Computed values

According to PBE0, the Ga_{Mg}-Sc_{Mg} associate in magnesia (Fm-3m, no. 225) has a binding energy of the complex (positive means attraction) for Ga_{Mg}⁺ + Sc_{Mg}⁺ ⇌ (Ga_{Mg}–Sc_{Mg})²⁺ of -0.48 eV, a binding energy of the complex (positive means attraction) for Ga_{Mg}⁻ + Sc_{Mg}⁺ ⇌ (Ga_{Mg}–Sc_{Mg})⁰ of 0.62 eV and a binding energy of the complex (positive means attraction) for Ga_{Mg}⁻ + Sc_{Mg}⁰ ⇌ (Ga_{Mg}–Sc_{Mg})⁻ of 0.46 eV.
According to r2SCAN, the C_{O}-Li_{i} associate in beta-gallia (C2/m, no. 12) has a binding energy of the complex (positive means attraction) for C_{O}⁰ + Li_{i}⁺ ⇌ (C_{O}–Li_{i})⁺ of 0.20 eV and a binding energy of the complex (positive means attraction) for C_{O}²⁻ + Li_{i}⁺ ⇌ (C_{O}–Li_{i})⁻ of 1.20 eV.
At the HSE06 level, the C_{Al}-C_{O} associate in sapphire (aluminium oxide) (remark: the host may rearrange around C_Al–C_O(+7); C_Al–C_O(+7) may not be converged; C_O(+6) may not be converged; a level of C_Al–C_O may be missing) shows a binding energy of the complex (positive means attraction) for Fermi energy at the valence band edge of -0.13 eV.
At the HSE06 level, the Fe_{Ga}-Sc_{Ga} associate in hexagonal gallium(III) nitride shows a binding energy of the complex (positive means attraction) for Fermi energy at the valence band edge of 0.06 eV, a binding energy of the complex (positive means attraction) for Fermi energy at mid-gap of 0.04 eV, a binding energy of the complex (positive means attraction) for Fermi energy at the conduction band edge of 0.09 eV and a binding energy of the complex (positive means attraction) for neutral pair from neutral constituents of 0.04 eV.
According to HSE06, the Ge_{In}-W_{In} associate in c-indium sesquioxide has a binding energy of the complex (positive means attraction) for Fermi level at the host's own trapped hole's level of -0.72 eV, a binding energy of the complex (positive means attraction) for Fermi energy at mid-gap of -0.72 eV, a binding energy of the complex (positive means attraction) for Fermi energy at the conduction band edge of -0.47 eV and a binding energy of the complex (positive means attraction) for neutral pair from neutral constituents of -0.47 eV.
According to HSE06, the Ge_{Zr}-Ta_{Zr} associate in monoclinic zirconium oxide (P21/c, no. 14) has a binding energy of the complex (positive means attraction) for Ge_{Zr}⁺ + Ta_{Zr}⁺ ⇌ (Ge_{Zr}–Ta_{Zr})²⁺ of -0.07 eV, a binding energy of the complex (positive means attraction) for Ge_{Zr}⁰ + Ta_{Zr}⁺ ⇌ (Ge_{Zr}–Ta_{Zr})⁺ of 0.20 eV and a binding energy of the complex (positive means attraction) for Ge_{Zr}²⁻ + Ta_{Zr}⁺ ⇌ (Ge_{Zr}–Ta_{Zr})⁻ of 0.45 eV.
At the HSE06 level, the Bi_{Si}-Ga_{Si} associate in c-silicon shows a binding energy of the complex (positive means attraction) for Fermi energy at the valence band edge of 0.67 eV, a binding energy of the complex (positive means attraction) for Fermi energy at mid-gap of 0.67 eV, a binding energy of the complex (positive means attraction) for Fermi energy at the conduction band edge of 0.63 eV and a binding energy of the complex (positive means attraction) for neutral pair from neutral constituents of 1.77 eV.
At the HSE06 level, the Be_{Si}-P_{Si} associate in 4H-silicon carbide shows a binding energy of the complex (positive means attraction) for Fermi energy at the valence band edge of 0.23 eV, a binding energy of the complex (positive means attraction) for Fermi energy at mid-gap of 1.00 eV, a binding energy of the complex (positive means attraction) for Fermi energy at the conduction band edge of 1.00 eV and a binding energy of the complex (positive means attraction) for neutral pair from neutral constituents of 3.37 eV.